Task: estimate the HSE result for Na1 S3 (Imm2).
Answer: min. optical phonon freq. at Γ (imag. as negative) 99.24 1/cm

Q: What does r²SCAN give for a neutral N self-interstitial (N_i) in Mg1 N1 Zr3 (Cmcm) (30-atom cell)?
A: The mean density of states in a window of roughly ±0.4 eV centred on EF is 0.568 states/eV per atom.

Task: estimate the r²SCAN result for Ir1 Mn4 Rh1 (P4/mmm).
Answer: largest atom-resolved magnetic moment 3.77 μ_B, spontaneous magnetization 0.01 T, modulus of the electron spin polarization P(EF) 7 % and E(lowest non-FM order) − E(FM) -302 meV per magnetic atom

Q: What does r²SCAN+rVV10 with HSE06 band edges give for a WO3(001)/CaWO4(001) heterostructure?
A: The VBO (WO3 − CaWO4) is -0.750 eV and the CBO (WO3 − CaWO4) is -4.67 eV.

Q: What does r²SCAN give for As6 Co1 Pd1 (C2/m)?
A: The spontaneous magnetization is 0.029 T and the degree of spin polarisation at the Fermi energy is -4 %.

Q: What does r²SCAN + spin-orbit coupling give for Ag1 S1 Sc1 Se2 Sr1 (Cmcm)?
A: The spin-orbit split-off energy is 0.19 eV, the valence-band spin-splitting energy is 0.00 meV, the valence-band spin-splitting strength αv is 0.00 eV Å, the CB spin splitting is 0.00 meV and the k-linear conduction-band spin-splitting coefficient is 0.00 eV Å.

Q: What does GGA-PBEsol give for D019 WCo3 (P63/mmc) (+3% biaxial strain in the (10-10) plane)?
A: The min. optical phonon freq. at Γ (imag. as negative) is 94.70 1/cm.

Q: What does HSE give for Cu1 O7 Sr1 V2 (Pnma)?
A: The electronic dielectric constant is 3.79, the optical index n is 1.95, the birefringence magnitude is 0.126, the sub-bandgap reflectance is 0.103 and the electronic polarizability αe is 16.8 Å³ per formula unit.

Task: estimate the r²SCAN with HSE06 band edges result for a substitutional vanadium impurity at the Si site in O7 P2 Si1 (P63/m) (in the growth that favours it most).
Answer: formation energy (charge -1, Fermi level at VBM) 4.53 eV, formation energy (charge -2, Fermi level at VBM) 11.38 eV and formation energy (charge -3, Fermi level at VBM) 19.19 eV

Task: estimate the r²SCAN result for F1 K1 Nb1 O2 (P4/mmm).
Answer: E_f -2.8 eV atom⁻¹

Q: What does r²SCAN give for Cu1 Ge3 Sc3 (C2/m)?
A: The volume per atom is 18 Å³/atom.

Q: What does r²SCAN + spin-orbit coupling give for valence-band holes in Al1 Li3 N2 (Ia-3)?
A: The thermopower S with 1e+18 carriers/cm³ at 300 K is 750 μV K⁻¹, the thermopower S with 1e+19 carriers/cm³ at 300 K is 552 μV K⁻¹, the thermopower S with 1e+20 carriers/cm³ at 300 K is 354 μV K⁻¹ and the thermopower S with 1e+21 carriers/cm³ at 300 K is 158 μV K⁻¹.